When oxygen in an interstitial site at the interface of a NiSi2(111) film on Si(111) with type-A orientation (1.95×10¹⁴ atoms/cm²) is calculated with DFT-HSE06 (remark: an idealized interface; the same calculation in r2SCAN failed its lab check), the E(interstitial in Si interior) − E(main interface site) is -0.06 eV, the energy of the interstitial configuration at the interface, measured from the primary interface site is 0.00 eV and the energy of an interstitial in NiSi2 away from the interface, relative to the main interface site is 1.44 eV.
When In in place of Ge at the interface of GaAs on Ge(110) (1.46×10¹⁴ per cm²) is calculated with DFT-HSE06, the ΔE vs. main interface site (Ge site, Ge interior) is 0.18 eV and the energy difference ΔE for Ge-site substitution in the first Ge atomic layer, measured from the main interface site is 0.00 eV.